DFT results

DFT-HSE06 gives AuHf (P4/nmm) a cell volume V (4 atoms) of 77.00 Å³.

DFT-HSE06 gives AgCaSe4SrY (P2/m) a cell volume V of 210.7 Å³ and a number of atoms in the cell of 8.

r2SCANh predicts that MgGa2SiAs4 (I-42m) has a cell volume V of 367.4 Å³ and a number of formula units Z of 2.

PET-OMAD-S+D3(BJ) (machine-learned potential) predicts that Ge3S7SeSn (P3m1) has a cell volume V (12 atoms) of 229.8 Å³ and a volume per atom of 19.15 Å³.